DFT results

Ag4AuZn4 in I4/mmm by r²SCAN => reflectance at 450 nm 67 %, reflectance at 550 nm 75 %, reflectance at 633 nm 76 %, reflectance at 650 nm 78 %